formula  symmetry  functional  remark  result
tetragonal Cs3TcO4  I-42m  DFT-PBEsol  -  conventional cell volume 375.4 Å³; number of formula units Z 2; volume per atom 23.46 Å³
tetragonal BaPbZr2O6  P4/mmm  DFT-PBEsol  doubtful  conventional cell volume 143.6 Å³; number of formula units Z 1
alpha-Sn  Fd-3m  DFT-PBE  -  conventional cell volume (8 atoms) 294.7 Å³; volume per atom 36.83 Å³
monoclinic K2SrCd2Te4  C2/m  DFT-PBEsol  -  conventional cell volume (18 atoms) 630.7 Å³
orthorhombic CsVMoO6  Imma  DFT-r2SCAN  -  conventional cell volume (Z = 4) 512.3 Å³
MnBe3  P4/mmm  DFT-r2SCAN  -  conventional cell volume (Z = 1) 34.76 Å³; volume per atom 8.690 Å³
tetragonal CsBiZr2O6  P4/mmm  DFT-PBEsol  -  conventional cell volume 143.3 Å³; number of atoms in the cell 10
tetragonal ZrS  P4/nmm  DFT-r2SCAN  -  conventional cell volume 72.01 Å³; number of atoms in the cell 4
cubic Co8H  Fm-3m  DFT-r2SCAN  -  conventional cell volume 355.7 Å³; number of formula units Z 4
rhombohedral Sc4In3N7  R3m  r2SCAN+rVV10  -  conventional cell volume (hexagonal axes) 496.6 Å³; number of formula units Z 3
monoclinic La4Ni3Ir  Pm  PET-OMat-S (machine-learned potential)  -  conventional cell volume 220.0 Å³; number of formula units Z 1
monoclinic ordered In0.375Al0.625N  Pm  SevenNet-0 (machine-learned potential)  -  conventional cell volume 200.8 Å³; number of atoms in the cell 16